[r2SCAN+D3(BJ)] ZrSn₂S₆ (R-3, rhombohedral), lattice parameters set to ZrSn₂Se₆ values: lowest zone-center optical phonon frequency (negative if imaginary) = -28.45 cm⁻¹
[r2SCAN shifted to the HSE06 gap] Li₄CuAl₃O₈ (R-3m, rhombohedral): ordinary index no at 589 nm (E ⊥ c) = 2.15, refractive index nc at 589 nm = 1.86
[r2SCAN meta-GGA] Ca₃ZnON₂ (P4/mmm, tetragonal), 300 K: lattice thermal conductivity = 9.3 W/m·K, κL (isotopically pure) = 9.7 W/m·K, κph with boundary scattering for 100 nm grains = 6.1 W/m·K, thermal diffusivity α (lattice only) = 4.1 mm²/s, isochoric heat capacity per unit volume = 2.26 MJ/(m³ K), Cv-weighted anharmonic phonon linewidth as % of frequency = 1.7
[r2SCAN meta-GGA] AgZn₂AlS₄ (I-42m, tetragonal): slope of Eg(T) at 300 K from lattice expansion alone = -0.08 meV/K, zero-point lattice expansion (ZPLE) contribution to the band gap ZPR = -24 meV, thermal expansion contribution to the band gap renormalization at 300 K (including zero-point expansion) = -34 meV
[r2SCAN+U] V₃F₁₀ (Pmma, orthorhombic): mean V Bader volume = 7.2 Å³, mean F Bader volume = 13.2 Å³
[r2SCAN meta-GGA] V12NiGa3 (Pmmm): V 3d partial density of states at the Fermi level per eV per V atom = 1.22, Ni 3d partial density of states at the Fermi level per eV per Ni atom = 0.53, Ga 4s partial density of states at the Fermi level per eV per Ga atom = 0.020, Ga 4p partial density of states at the Fermi level per eV per Ga atom = 0.24
[r2SCAN meta-GGA] Ta₄Rh₅Sb₅ (I-4, tetragonal): bandgap (r2SCAN, SOC not included) = 1.17 eV
[r2SCAN meta-GGA] Sr₂RhPt₃Sn₄ (P-4m2, tetragonal): plasma energy = 4.26 eV, vF,rms = 5.52 ×10⁵ m/s, ρλ = 15.4 ×10⁻¹⁶ Ω m², ωp,min = 2.54 eV, maximum plasma frequency = 4.90 eV, resistivity × MFP along the best axis = 11.3 ×10⁻¹⁶ Ω m²
[r2SCAN meta-GGA] Fe₃Co (Imma, orthorhombic): plasma energy = 6.13 eV, vF,rms = 7.15 ×10⁵ m/s, ρλ = 11.0 ×10⁻¹⁶ Ω m², ωp,min = 6.06 eV, maximum plasma frequency = 6.24 eV, resistivity × MFP along the best axis = 9.83 ×10⁻¹⁶ Ω m²
[r2SCAN+rVV10] BaCuAsS4 (I-4): effective hole mass parallel to the ab plane = 2.1 mₑ, hole effective mass along the c axis = 1.2 mₑ
[r2SCAN meta-GGA] C40 niobium disilicide: a-axis resistivity at 300 K = 40 μΩ-cm, resistivity parallel to c at 300 K = 21 μΩ-cm [measured: resistivity 39.2 μΩ cm (CrSi2 type, single crystal, in the basal plane, 298 K), resistivity 22 μΩ cm (CrSi2 type, single crystal, along c, 298 K)]
[r2SCAN meta-GGA] Ca₂MgSi₂O₇ (dicalcium magnesium disilicate) (P-42₁m, tetragonal): number of 3p electrons per silicon atom in filled states = 0.9, band center ε_3p − E_VBM of occupied Si states = -3.53 eV, number of 2p electrons per oxygen atom in filled states = 5.3, band center ε_2p − E_VBM of occupied O states = -1.99 eV
[r2SCAN meta-GGA] RuGe₄P₄ (P1, triclinic): Fröhlich coupling constant α for holes = 0.270, hole-polaron binding energy Eb = 8.7 meV, polaron effective mass mp* (holes) = 1.2 mₑ, average longitudinal optical (LO) phonon energy = 32 meV
[r2SCAN+rVV10] CsHBr2 (I4/mcm): average net Bader charge per Cs atom = 0.85 e, average net Bader charge per H atom = 0.29 e, average net Bader charge per Br atom = -0.57 e
[PET-OMat-S (machine-learned potential)] La₃Co₇Pd₂ (R-3m, rhombohedral): Hill shear modulus = 22.06 GPa, isotropic Young's modulus in the Voigt–Reuss–Hill (VRH) scheme = 61.65 GPa, elastic stiffness coefficient c11 = 143.2 GPa, elastic stiffness coefficient c12 = 98.33 GPa, elastic stiffness coefficient c13 = 69.38 GPa, elastic stiffness coefficient c33 = 141.6 GPa
[SOGGA] BaCrF6 (R-3m), spins alternating (10-11) planes (remark: doubtful: it includes the strain energy of another functional's geometry): energy referenced to the state obtained from a ferromagnetic (FM) initial guess = 12.00 meV per Cr atom